Computed values

According to r2SCAN+U, CsSrNp2O7 (No. 12) has a formation energy of -3.02 eV atom⁻¹.

At the PBEsol level, SrGeN2 (No. 14) shows a formation energy of -0.65 eV atom⁻¹.

At the r2SCAN+rVV10 level, MgNb5Sb2 (P-4m2) shows a formation energy of -0.18 eV atom⁻¹.

At the WC level, ScTaN2O (No. 46) (remark: doubtful: it includes the strain energy of another functional's geometry) shows a formation energy of -2.17 eV atom⁻¹.

According to r2SCAN, LiSr2TaN3F (No. 61) has a formation energy of -1.84 eV atom⁻¹.

At the r2SCAN level, Nb14RhPt (Cmmm) shows a formation energy of -0.18 eV atom⁻¹.

At the r2SCAN level, HgGaAlGeAs4 (No. 82) shows a formation energy of -0.26 eV atom⁻¹.

According to r2SCAN, PdTiO4 (P21/c) (no spin) has a formation energy of -1.88 eV atom⁻¹.

According to r2SCAN, SrCa3Sn2 (Pmc21) has a formation energy of -0.78 eV atom⁻¹.

According to r2SCAN, Ru3O4 (No. 10) has a formation energy of -0.95 eV atom⁻¹.

At the optB88-vdW level, NbRhCu2Ni2 (No. 44) (remark: doubtful: it includes the strain energy of another functional's geometry) shows a formation energy of -0.17 eV atom⁻¹.

According to r2SCAN, SrCaCu2O4 (I4/mmm) has a formation energy of -1.95 eV atom⁻¹.